DFT-r2SCAN predicts that monoclinic MoY2O6 (at 300 K) has a lattice thermal conductivity κL in the a direction of 2.8 W/m-K, a κph ∥ b of 2.5 W/m-K and a κph ∥ c of 3.5 W/m-K.
DFT-r2SCAN gives Li2Ga2GeS6 (Fdd2) (at 300 K) a lattice thermal conductivity κL in the a direction of 1.5 W/m-K, a κph ∥ b of 1.2 W/m-K and a κph ∥ c of 1.0 W/m-K.
DFT-r2SCAN predicts that Sr2Mg17 (P63/mmc) (at 600 K) (remark: metallic, and in good metals electrons carry most of the heat; the lattice part leaves out scattering by electrons, so may be too high) has a lattice thermal conductivity of 1.0 W/m-K, an isotope-pure lattice thermal conductivity (LTC) of 1.0 W/m-K, a lattice contribution to the thermal conductivity with 100 nm grains of 0.90 W/m-K, a lattice thermal diffusivity αL of 0.65 mm²/s, a constant-volume heat capacity of 1.58 MJ/(m³ K) and an anharmonic phonon linewidth as a percentage of phonon frequency (weighted by heat capacity) of 4.6.
r2SCAN+rVV10 gives ordered MgTe0.25Se0.75 (R3m) (at 300 K) a lattice thermal conductivity of 12 W/m-K, an isotope-pure lattice thermal conductivity (LTC) of 13 W/m-K, a lattice contribution to the thermal conductivity with 100 nm grains of 6.3 W/m-K, a lattice thermal diffusivity αL of 8.5 mm²/s, a constant-volume heat capacity of 1.38 MJ/(m³ K) and an anharmonic phonon linewidth as a percentage of phonon frequency (weighted by heat capacity) of 0.77.
DFT-r2SCAN gives AlPSeS3 (P1) (at 600 K) a lattice thermal conductivity κL in the a direction of 2.7 W/m-K, a κph ∥ b of 2.5 W/m-K and a κph ∥ c of 3.0 W/m-K.
DFT-r2SCAN gives hexagonal Gd2O2S (P-3m1) (at 300 K) a lattice thermal conductivity κL in the a direction of 16 W/m-K, a κph ∥ b of 16 W/m-K and a κph ∥ c of 11 W/m-K.
DFT-r2SCAN predicts that ScBiCa2O6 (P2_1/c) (at 300 K) has a lattice thermal conductivity of 4.1 W/m-K, an isotope-pure lattice thermal conductivity (LTC) of 4.1 W/m-K, a lattice contribution to the thermal conductivity with 100 nm grains of 2.9 W/m-K, a lattice thermal diffusivity αL of 1.6 mm²/s, a constant-volume heat capacity of 2.60 MJ/(m³ K) and an anharmonic phonon linewidth as a percentage of phonon frequency (weighted by heat capacity) of 2.6.
r2SCAN+rVV10 predicts that ordered W0.25Mo0.75Se2 (P-6m2) (at 300 K) has a lattice thermal conductivity κL in the a direction of 50 W/m-K, a κph ∥ b of 50 W/m-K and a κph ∥ c of 1.5 W/m-K.
r2SCAN+rVV10 predicts that 3R-MoSeS (R3m) (at 300 K) has a lattice thermal conductivity of 46 W/m-K, an isotope-pure lattice thermal conductivity (LTC) of 52 W/m-K, a lattice contribution to the thermal conductivity with 100 nm grains of 19 W/m-K, a lattice thermal diffusivity αL of 24 mm²/s, a constant-volume heat capacity of 1.89 MJ/(m³ K) and an anharmonic phonon linewidth as a percentage of phonon frequency (weighted by heat capacity) of 0.25.
r2SCAN+U+rVV10 predicts that RbCoCl3 (P63/mmc) (at 300 K) has a lattice thermal conductivity of 1.3 W/m-K, an isotope-pure lattice thermal conductivity (LTC) of 1.3 W/m-K, a lattice contribution to the thermal conductivity with 100 nm grains of 1.2 W/m-K, a lattice thermal diffusivity αL of 0.82 mm²/s, a constant-volume heat capacity of 1.60 MJ/(m³ K) and an anharmonic phonon linewidth as a percentage of phonon frequency (weighted by heat capacity) of 6.6.
r2SCAN+rVV10 predicts that ZnMnAl4Se8 (P-4) (at 300 K) has a lattice thermal conductivity of 6.8 W/m-K, an isotope-pure lattice thermal conductivity (LTC) of 7.0 W/m-K, a lattice contribution to the thermal conductivity with 100 nm grains of 3.5 W/m-K, a lattice thermal diffusivity αL of 4.4 mm²/s, a constant-volume heat capacity of 1.56 MJ/(m³ K) and an anharmonic phonon linewidth as a percentage of phonon frequency (weighted by heat capacity) of 0.79.
r2SCAN+U gives Cr2SrO4 (Pmmn) (at 600 K) a lattice thermal conductivity of 7.3 W/m-K, an isotope-pure lattice thermal conductivity (LTC) of 7.4 W/m-K, a lattice contribution to the thermal conductivity with 100 nm grains of 5.9 W/m-K, a lattice thermal diffusivity αL of 2.4 mm²/s, a constant-volume heat capacity of 3.05 MJ/(m³ K) and an anharmonic phonon linewidth as a percentage of phonon frequency (weighted by heat capacity) of 1.6.
DFT-r2SCAN predicts that L10 CuNi (at 600 K) (remark: metallic, and in good metals electrons carry most of the heat; the lattice part leaves out scattering by electrons, so may be too high) has a lattice thermal conductivity κL in the a direction of 9.5 W/m-K, a κph ∥ b of 9.5 W/m-K and a κph ∥ c of 11 W/m-K.
r2SCAN+rVV10 gives Al2Se2S (I4_1md) (at 300 K) a lattice thermal conductivity of 4.3 W/m-K, an isotope-pure lattice thermal conductivity (LTC) of 4.3 W/m-K, a lattice contribution to the thermal conductivity with 100 nm grains of 2.3 W/m-K, a lattice thermal diffusivity αL of 3.1 mm²/s, a constant-volume heat capacity of 1.36 MJ/(m³ K) and an anharmonic phonon linewidth as a percentage of phonon frequency (weighted by heat capacity) of 1.6.
r2SCAN+rVV10 predicts that Al2GaTe3 (C2/m) (at 300 K) has a lattice thermal conductivity κL in the a direction of 1.9 W/m-K, a κph ∥ b of 12 W/m-K and a κph ∥ c of 2.6 W/m-K.
DFT-r2SCAN gives BaCa2C2O6F2 (Cmcm) (at 600 K) a lattice thermal conductivity κL in the a direction of 1.3 W/m-K, a κph ∥ b of 1.1 W/m-K and a κph ∥ c of 1.4 W/m-K.